First-principles data

tetragonal AlCuPt₂ in P4/mmm, no. 123
functional: EAM (force field)
remark: doubtful: it relaxed to a cell whose proportions differ from the given one's by over 8%
unit cell volume: 55.98 Å³
number of atoms in the cell: 4

hcp Cd in P63/mmc
functional: PBE
unit cell volume: 45.79 Å³
number of atoms in the cell: 2

Sc2(TeO3)3 in Pnma
functional: r²SCAN
unit cell volume (Z = 4): 790.2 Å³

trigonal ScGaN₂ in P3m1, no. 156
functional: PBE
unit cell volume: 52.90 Å³
number of formula units Z: 1

monoclinic ZnMg₄S₂Te₂Se in Cm, no. 8
functional: r²SCAN
unit cell volume (20 atoms): 531.8 Å³

TiNiSb in F-43m
functional: HSEsol
unit cell volume (12 atoms): 201.4 Å³

monoclinic Ga₆P₃SbAs₂ in Cm, no. 8
functional: PBEsol+D3(BJ)
unit cell volume (Z = 2): 527.5 Å³

antiperovskite Ca3SnO in Pm-3m
functional: SCAN
unit cell volume: 111.8 Å³
number of atoms in the cell: 5

rhombohedral GdCe₂As₂ in R3̄m, no. 166
functional: r²SCAN
unit cell volume (hexagonal axes, 15 atoms): 445.7 Å³

rhombohedral Fe₂BiLaO₆ in R3, no. 146
functional: PET-OMat-S (machine-learned potential)
unit cell volume (hexagonal axes): 381.0 Å³
number of atoms in the cell: 30
volume per atom: 12.70 Å³

wurtzite GaP in P63mc
functional: r²SCAN
unit cell volume (4 atoms): 82.21 Å³

trigonal VSe₂ in P3̄m1, no. 164
functional: rev-vdW-DF2
unit cell volume: 58.58 Å³
number of atoms in the cell: 3
volume per atom: 19.53 Å³

orthorhombic Zr₈Se₃S in Imm2, no. 44
functional: r²SCAN
unit cell volume (24 atoms): 517.6 Å³

cubic GeTe
functional: HSEsol
unit cell volume: 204.7 Å³
number of formula units Z: 4

Zr3IrGa5 in P-62m
functional: r²SCAN
unit cell volume: 155.9 Å³
number of formula units Z: 1
volume per atom: 17.32 Å³

greenockite (CdS)
functional: HSE06+D3
unit cell volume: 98.04 Å³
number of formula units Z: 2

Ga6Te5Se in Cmc21
functional: r2SCAN+rVV10
unit cell volume (Z = 4): 1410 Å³

cubic GaCuPdIr in F4̄3m, no. 216
functional: PBEsol
unit cell volume (Z = 4): 212.9 Å³
volume per atom: 13.31 Å³

hexagonal Cu₅Ca in P6/mmm, no. 191
functional: PET-OMAD-S (machine-learned potential)
unit cell volume: 86.90 Å³
number of formula units Z: 1

tetragonal AlNiCo in I4mm, no. 107
functional: revTPSS
unit cell volume (6 atoms): 67.46 Å³

In14GaSn in P4/mmm
functional: r²SCAN
unit cell volume (Z = 1): 414.2 Å³

Sr5Nb5O17 in Pnnm
functional: r²SCAN
unit cell volume: 742.0 Å³
number of atoms in the cell: 54

rhombohedral Ir₃CoSb₄Te₄ in R3, no. 146
functional: PBEsol
unit cell volume (hexagonal axes, Z = 3): 767.8 Å³

orthorhombic Sn₃Pd₂RhScLa₂ in Amm2, no. 38
functional: r²SCAN
unit cell volume (Z = 2): 403.6 Å³

monoclinic MgB₂F₈ in C2/m, no. 12
functional: r2SCAN+D3(BJ)
unit cell volume: 248.7 Å³
number of formula units Z: 2

Li2PbGeTe2SSe in Cm
functional: HSE06
unit cell volume: 430.2 Å³
number of atoms in the cell: 16

monoclinic CaB₅C₂N₂H₃ in Cm, no. 8
functional: HSE06
unit cell volume: 234.0 Å³
number of formula units Z: 2

Cs2SiI6 in Fm-3m
functional: r²SCAN
unit cell volume: 1557 Å³
number of formula units Z: 4

cubic MgCa in Pm3̄m, no. 221
functional: AM05
unit cell volume: 61.08 Å³
number of atoms in the cell: 2

triclinic PdTlI₂Br₆ in P1, no. 1
functional: r2SCAN+rVV10
unit cell volume: 358.7 Å³
number of atoms in the cell: 10
volume per atom: 35.87 Å³

KNbSe2 in P63/mmc
functional: SG4
unit cell volume (8 atoms): 177.0 Å³

monoclinic SnPb₅Se₅S in Pm, no. 6
functional: PET-OMat-S (machine-learned potential)
unit cell volume (Z = 1): 351.4 Å³